Task: estimate the r²SCAN+rVV10 shifted to the HSE06 gap result for K3LaCl6 (P21/c, monoclinic).
Answer: refractive index at long wavelengths 1.59, electronic permittivity 2.54, refractive index at 589 nm 1.61, birefringence at long wavelengths 0.007, birefringence at 589 nm 0.007 and Abbe number 50

Task: estimate the r²SCAN shifted to the HSE06 gap + spin-orbit coupling result for K4BaU3O12 (Im-3m).
Answer: refractive index at long wavelengths 1.92, electronic permittivity 3.69, refractive index at 589 nm 1.97, Abbe number 23, onset of direct absorption at 1 per μm 3.63 eV and calculated onset above band gap 0.29 eV